Simulation summary

With r2SCAN+rVV10, we obtain for C2H4O2 in Pna21, #33 a vibrational entropy (50 K) of 14.4 J/(mol K), a vibrational entropy (100 K) of 38.4 J/(mol K), a vibrational entropy (200 K) of 75.2 J/(mol K), a vibrational entropy (298 K) of 102.4 J/(mol K), a vibrational entropy (600 K) of 171.2 J/(mol K) and a vibrational entropy (1000 K) of 241.6 J/(mol K).
Calculations on YInTeSe in R3m, #160 with r2SCAN+rVV10 yield a vibrational entropy (50 K) of 37.6 J/(mol K), a vibrational entropy (100 K) of 85.6 J/(mol K), a vibrational entropy (200 K) of 147.6 J/(mol K), a vibrational entropy (298 K) of 186.4 J/(mol K), a vibrational entropy (600 K) of 255.2 J/(mol K) and a vibrational entropy (1000 K) of 306.0 J/(mol K).
Calculations on RhAsSe in P213 with r2SCAN meta-GGA yield a vibrational entropy (50 K) of 4.2 J/(mol K), a vibrational entropy (100 K) of 21.0 J/(mol K), a vibrational entropy (200 K) of 57.0 J/(mol K), a vibrational entropy (298 K) of 83.4 J/(mol K), a vibrational entropy (600 K) of 133.2 J/(mol K) and a vibrational entropy (1000 K) of 171.0 J/(mol K).
Calculations on elpasolite Cs2KCrF6 with r2SCAN+U yield a vibrational entropy (50 K) of 46 J/(mol K), a vibrational entropy (100 K) of 120 J/(mol K), a vibrational entropy (200 K) of 237 J/(mol K), a vibrational entropy (298 K) of 321 J/(mol K), a vibrational entropy (600 K) of 483 J/(mol K) and a vibrational entropy (1000 K) of 608 J/(mol K).
Calculations on Ba3PdSn2O9 in P-3m1, #164 with r2SCAN meta-GGA yield a vibrational entropy (50 K) of 26 J/(mol K), a vibrational entropy (100 K) of 102 J/(mol K), a vibrational entropy (200 K) of 253 J/(mol K), a vibrational entropy (298 K) of 370 J/(mol K), a vibrational entropy (600 K) of 608 J/(mol K) and a vibrational entropy (1000 K) of 792 J/(mol K).
Calculations on Lu3ScO6 in R-3, #148 with r2SCAN meta-GGA yield a vibrational entropy (50 K) of 14 J/(mol K), a vibrational entropy (100 K) of 51 J/(mol K), a vibrational entropy (200 K) of 134 J/(mol K), a vibrational entropy (298 K) of 206 J/(mol K), a vibrational entropy (600 K) of 359 J/(mol K) and a vibrational entropy (1000 K) of 481 J/(mol K).
With r2SCAN meta-GGA, we obtain for Ag3PdF6 in P21/c, #14 a vibrational entropy (50 K) of 59 J/(mol K), a vibrational entropy (100 K) of 139 J/(mol K), a vibrational entropy (200 K) of 265 J/(mol K), a vibrational entropy (298 K) of 352 J/(mol K), a vibrational entropy (600 K) of 518 J/(mol K) and a vibrational entropy (1000 K) of 643 J/(mol K).
With r2SCAN+rVV10, we obtain for Th3Bi4 in I-43d a vibrational entropy (50 K) of 66.5 J/(mol K), a vibrational entropy (100 K) of 158.9 J/(mol K), a vibrational entropy (200 K) of 271.6 J/(mol K), a vibrational entropy (298 K) of 339.5 J/(mol K), a vibrational entropy (600 K) of 460.6 J/(mol K) and a vibrational entropy (1000 K) of 549.5 J/(mol K).
With r2SCAN meta-GGA, we obtain for MoB3 in R-3m, #166 a vibrational entropy (50 K) of 0.8 J/(mol K), a vibrational entropy (100 K) of 5.6 J/(mol K), a vibrational entropy (200 K) of 22.4 J/(mol K), a vibrational entropy (298 K) of 41.6 J/(mol K), a vibrational entropy (600 K) of 92.4 J/(mol K) and a vibrational entropy (1000 K) of 138.4 J/(mol K).
With r2SCAN+rVV10, we obtain for C4H6MnN6O3 in P21/c, #14 a vibrational entropy (50 K) of 36 J/(mol K), a vibrational entropy (100 K) of 106 J/(mol K), a vibrational entropy (200 K) of 232 J/(mol K), a vibrational entropy (298 K) of 334 J/(mol K), a vibrational entropy (600 K) of 558 J/(mol K) and a vibrational entropy (1000 K) of 756 J/(mol K).
Calculations on RbP4N7 in Pnma, #62 with r2SCAN meta-GGA yield a vibrational entropy (50 K) of 10 J/(mol K), a vibrational entropy (100 K) of 36 J/(mol K), a vibrational entropy (200 K) of 96 J/(mol K), a vibrational entropy (298 K) of 155 J/(mol K), a vibrational entropy (600 K) of 302 J/(mol K) and a vibrational entropy (1000 K) of 437 J/(mol K).
Calculations on MgAl2VO6 in P1, #1 with r2SCAN+U yield a vibrational entropy (50 K) of 2 J/(mol K), a vibrational entropy (100 K) of 15 J/(mol K), a vibrational entropy (200 K) of 68 J/(mol K), a vibrational entropy (298 K) of 126 J/(mol K), a vibrational entropy (600 K) of 266 J/(mol K) and a vibrational entropy (1000 K) of 386 J/(mol K).
With r2SCAN+rVV10, we obtain for Rb6HgS4 in P63mc, #186 a vibrational entropy (50 K) of 101 J/(mol K), a vibrational entropy (100 K) of 228 J/(mol K), a vibrational entropy (200 K) of 395 J/(mol K), a vibrational entropy (298 K) of 499 J/(mol K), a vibrational entropy (600 K) of 689 J/(mol K) and a vibrational entropy (1000 K) of 828 J/(mol K).
With r2SCAN+rVV10, we obtain for K2ReI6 in P21/c, #14 a vibrational entropy (50 K) of 110.7 J/(mol K), a vibrational entropy (100 K) of 227.7 J/(mol K), a vibrational entropy (200 K) of 371.7 J/(mol K), a vibrational entropy (298 K) of 459.0 J/(mol K), a vibrational entropy (600 K) of 614.7 J/(mol K) and a vibrational entropy (1000 K) of 729.0 J/(mol K).
With r2SCAN meta-GGA, we obtain for CuTh2(PO4)3 in C2/c, #15 a vibrational entropy (50 K) of 34 J/(mol K), a vibrational entropy (100 K) of 106 J/(mol K), a vibrational entropy (200 K) of 239 J/(mol K), a vibrational entropy (298 K) of 349 J/(mol K), a vibrational entropy (600 K) of 594 J/(mol K) and a vibrational entropy (1000 K) of 803 J/(mol K).
With r2SCAN+rVV10, we obtain for KCuS in Pnma, #62 a vibrational entropy (50 K) of 19.2 J/(mol K), a vibrational entropy (100 K) of 46.8 J/(mol K), a vibrational entropy (200 K) of 87.0 J/(mol K), a vibrational entropy (298 K) of 114.0 J/(mol K), a vibrational entropy (600 K) of 164.1 J/(mol K) and a vibrational entropy (1000 K) of 201.9 J/(mol K).